* monoclinic Sn<sub>2</sub>Al<sub>2</sub>CuP<sub>5</sub> in C2, No. 5: r²SCAN unit cell volume (Z = 4) 869.2 Å³
* monoclinic MgSc<sub>5</sub>Sb<sub>6</sub> in C2/m, No. 12: r2SCAN+rVV10 unit cell volume 608.9 Å³, number of atoms in the cell 24
* RuPd3Pt12 in P4/mmm: r²SCAN unit cell volume (16 atoms) 242.1 Å³
* 1T-PdSe<sub>2</sub>: HSE12s unit cell volume 60.95 Å³, number of formula units Z 1
* Bi3SbS4Br4 in P1: r2SCAN+D3(BJ) unit cell volume (12 atoms) 334.7 Å³
* P2Te4O13 in P21/c: r2SCAN+rVV10 unit cell volume 1038 Å³, number of formula units Z 4, volume per atom 13.66 Å³
* monoclinic NbPr<sub>2</sub>LiO<sub>6</sub> in P2<sub>1</sub>/c, No. 14: r²SCAN unit cell volume (Z = 2) 253.8 Å³
* monoclinic Al<sub>2</sub>Te<sub>4</sub>O<sub>11</sub> in P2<sub>1</sub>/c, No. 14: HSE06 unit cell volume 489.6 Å³, number of formula units Z 2